Calculated properties

Within r²SCAN+rVV10, Mg3NaRbTe4 [No. 3] is found to have a volume of the conventional unit cell of 315.3 Å³ and a number of atoms in the cell of 9.
Within r2SCAN meta-GGA, Fe6MgGe6 [No. 191] is found to have a volume of the conventional unit cell of 179.9 Å³ and a number of atoms in the cell of 13.
AlBe3Cu4 [No. 229] was studied in r2SCAN meta-GGA, where its volume of the conventional unit cell equals 168.3 Å³ and its number of atoms in the cell equals 16.
LiSrC2N3O [No. 63] was studied in r2SCAN meta-GGA, where its volume of the conventional unit cell (Z = 4) equals 473.9 Å³.